First-principles data

At the PBEsol level, Sc3MnC4 (space group Immm) shows a highest magnetic moment on any atom of 1.11 Bohr magnetons, a J_s of 0.00 T, a magnitude of the spin polarization at the Fermi level of 0.00 % and a lowest energy among non-FM spin configurations, referenced to FM of -13 meV per magnetic atom.
At the r2SCAN level, YCoP (space group No. 109) shows a ΔH_f of -1.09 eV/atom.
According to PBEsol, SrMg2Zr2O7 (space group No. 44) has a calculated smallest valence-to-conduction band gap at the same k-point of 3.793 eV.
According to r²SCAN+U, Na2V(CO3)(SO4) (space group P21/m) has a magnetic moment of 0.00 μB/atom.
According to r2SCAN, Pt2CuZn (space group No. 225) has an ε_2^inter(0.5 eV) of 11, an ε_2^inter(0.75 eV) of 21, an ε_2^inter(1 eV) of 33, an ε_2^inter(1.25 eV) of 33, an ε_2^inter(1.5 eV) of 28 and an ε_2^inter(2 eV) of 20.
At the r2SCAN level, SrSnSi3O9(11-20) (space group No. 188) (top layer SiO2, then O) shows an outward displacement of the outermost O atoms relative to the slab centre of -0.13 angstrom and an outward displacement of the outermost Si atoms relative to the slab centre of -0.59 angstrom.
According to r2SCAN, Pt7Zn12 (space group Pbam) has an average QTAIM charge of Pt of -0.89 e and an average QTAIM charge of Zn of 0.52 e.
At the r²SCAN+U level, Gd5V2O12 (space group No. 5) shows a nearest-neighbour bond length d(V–O) of 1.75 angstrom and a nearest-neighbour bond length d(Gd–O) of 2.31 angstrom.
At the r2SCAN level, Sc3Ti3In2 (space group No. 6) shows a Sc 3d projected DOS at the Fermi level (states/eV per Sc atom) of 0.49, a Ti 3d projected DOS at the Fermi level (states/eV per Ti atom) of 0.59, an In 5s projected DOS at the Fermi level (states/eV per In atom) of 0.004 and an In 5p projected DOS at the Fermi level (states/eV per In atom) of 0.15.
At the r2SCAN level, CeFeSi-type GdTiGe shows a C11 of 146 GPa, a C12 of 75.4 GPa, a C13 of 43.3 GPa, a C33 of 166 GPa, a C44 of 57.8 GPa and a C66 of 89.0 GPa.
At the r2SCAN level, alpha-VIr shows an average interband ε₂ between 800 and 2500 nm of 28.
According to r2SCAN, Rb2ZrW3O12 (space group No. 166) has an average QTAIM charge of Rb of 0.93 e, an average QTAIM charge of Zr of 2.72 e, an average QTAIM charge of W of 3.20 e and an average QTAIM charge of O of -1.18 e.
According to r²SCAN+rVV10 with HSE06 band edges, Cmc21 Si2N2O(110) on R-3m Bi2Se3(0001) has a valence band offset of Si2N2O with respect to Bi2Se3 of -0.625 eV and a conduction band offset of Si2N2O with respect to Bi2Se3 of 5.80 eV.
At the r2SCAN level, TaMo2Si6 (space group C222) shows an optical absorption per unit volume of a small spherical particle in water between 400 and 700 nm of 6.9 μm²/μm³ and an optical absorption per unit volume of a small spherical particle in water between 700 and 1350 nm of 1.9 μm²/μm³.
At the r²SCAN+SOC level, HfFeAs (space group No. 62) shows a m_orb(Fe) for M ∥ b of 0.112 Bohr magnetons and an orbital magnetic moment of iron with spins along the a axis of 0.101 Bohr magnetons.
According to r2SCAN, Ba3CaTe4 (space group No. 65) (-1% biaxial strain in the (001) plane) has a wavenumber of the lowest-lying optical phonon at the Brillouin zone centre (negative if imaginary) of 42.73 cm^-1, an average ε_∞ of 5.538 and a long-wavelength refractive index n_∞ averaged over polarisation directions of 2.353.
According to r2SCAN, Nb2Ir2InSb (space group I-42d) has a formation energy relative to the convex hull of 0.0 meV/atom, a cohesive energy E_c of 5.94 eV/atom, a volumetric mass density of 11.23 g/cc and a heat of formation with spin-orbit effects included of -0.593 eV/atom.
At the HSE06 level, ZrZnGa2 (space group No. 123) shows a Θ_D (elastic) of 407.2 K.
According to r2SCAN, Na15SnGe8P (space group Cmcm) has a m_e* of 0.16 m_e.
According to PBEsol, V9Te2Se6 (space group No. 1) has an atomic volume of 16.9 Å³ per atom.
According to r²SCAN shifted to the HSE06 gap+SOC, La2SiAt2 (space group P-3m1) has a long-wavelength index of refraction of 3.59, an electronic contribution to the dielectric constant of 12.9, a refractive index at 589 nm of 2.37, a long-wavelength birefringence of 0.848, a double refraction for 589 nm light of 0.900 and an optical absorption edge at 1 μm⁻¹ (direct transitions only) of 0.62 eV.
According to r²SCAN+U+rVV10, RbCuScBr6 (space group P1) has a nearest-neighbour bond length d(Cu–Br) of 2.43 angstrom, a nearest-neighbour bond length d(Sc–Br) of 2.52 angstrom and a nearest-neighbour bond length d(Rb–Br) of 3.36 angstrom.
At the MACE-MPA-0 (machine-learned potential) level, Ga3Al4N3As4 (space group No. 44) (remark: doubtful: it relaxed to a cell whose proportions differ from the given one's by over 8%) shows a Θ_D (elastic) of 327.3 K.
According to PBEsol+U, Ni2ScSbO6 (space group No. 146) (remark: signs depend on the cell's orientation) has a piezoelectric strain coefficient d11 of -0.8 pC/N, a piezoelectric strain coefficient d14 of 0.0 pC/N, a piezoelectric strain coefficient d15 of 3.9 pC/N, a piezoelectric strain coefficient d22 of 1.2 pC/N, a piezoelectric strain coefficient d31 of 0.3 pC/N and a piezoelectric strain coefficient d33 of -1.1 pC/N.
According to r²SCAN+rVV10, KLaSe2 (space group No. 166) has a ΔH_f of -2.10 eV/atom.
According to r2SCAN, Nb6Mo5Pd (space group Immm) has a C11 of 329 GPa, a C12 of 139 GPa, a C13 of 189 GPa, a C22 of 381 GPa, a C23 of 139 GPa and a C33 of 332 GPa.
At the rVV10 level, C2N2O6S2 (space group No. 15) (at 1.5 GPa) shows a calculated energy gap of 3.64 eV.
At the r2SCAN level, TaPd5Zn (space group P4/mmm) shows a Ta 5d PDOS per atom integrated over occupied states of 3.7, a Ta 5d-band center vs. E_F (occupied states) of -3.26 eV, a Pd 4d PDOS per atom integrated over occupied states of 9.3, a Pd 4d-band center vs. E_F (occupied states) of -3.08 eV, a Zn 3d PDOS per atom integrated over occupied states of 10 and a Zn 3d-band center vs. E_F (occupied states) of -6.91 eV.
According to r²SCAN+rVV10, YbGeTe3 (space group No. 162) has a maximum ρλ over the transport axes of 65.2 ×10⁻¹⁶ Ω m².
According to r²SCAN+U, the (100) surface of CoSn2O5 (space group Cmcm) (ending in half a plane of CoSn2O5 over CoSn2O5) has a surface formation energy of 0.98 J/m².
At the r2SCAN level, CaZn3BiSb2Te (space group No. 164) shows a ΔH_f of -0.46 eV/atom.
According to r2SCAN, Er2RhSi3 (space group No. 194) has an ε_2^inter(3 eV) of 14 and an ε_2^inter(5 eV) of 9.8.